Simulation summary

Co2MnFe (P4/mmm) was studied in PBEsol+SOC, where its magnetic moment equals 8.91 μB/formula unit.
Na2VS2F (C2/m) was studied in TM, where its magnetic moment equals 0.00 μB/formula unit.
BaAuSi (P-6m2) was studied in DFT-r2SCAN, where its magnetic moment equals 0.00 μB/formula unit.
Cs2VO3 (Cmcm) was studied in r²SCAN+U, where its magnetic moment equals 0.00 μB/formula unit.
Within PBEsol+SOC, Hf3VN4 (Pm-3m) (remark: not the ground state; doubtful: the run may have ended in a false, metastable or unconverged electronic or spin state) is found to have a magnetic moment of 0.00 μB/formula unit.
Within DFT-PBE, Rh3As2 (P-4m2) is found to have a magnetic moment of 0.00 μB/formula unit.
CaFeB4 (Pbam) was studied in DFT-r2SCAN, where its magnetic moment equals 0.00 μB/formula unit.
SnS2 (P21/c) was studied in rev-vdW-DF2, where its magnetic moment equals 0.00 μB/formula unit.
Na4MoSe5 (R-3m) was studied in DFT-r2SCAN, where its magnetic moment equals 0.3 μB/formula unit.
Within PBEsol+SOC, Fe3Pt2 (P63/mmc) (remark: another spin order may be lower) is found to have a magnetic moment of 9.83 μB/formula unit.
Within r²SCAN+U, K2Cu3Ni2F15 (R-3m) is found to have a magnetic moment of 0.00 μB/formula unit.
Within DFT-PBE, orthorhombic Mo2NiB2 is found to have a magnetic moment of 0.00 μB/formula unit.
SmTlSe2 (R-3m) was studied in mBEEF (remark: other calculations of this phase find no net moment), where its magnetic moment equals 5.09 μB/formula unit.
CsGdHgSe3 (Cmcm) was studied in r²SCAN+D3 (remark: in its own antiferromagnetic order), where its magnetic moment equals 0.00 μB/formula unit.
pyrochlore Y2Ge2O7 was studied in DFT-HSE06, where its magnetic moment equals 0.00 μB/formula unit.
Within DFT-r2SCAN, Th2Zn17-type Sm2Zn17 (remark: 4f moments left out) is found to have a magnetic moment of 0.00 μB/formula unit.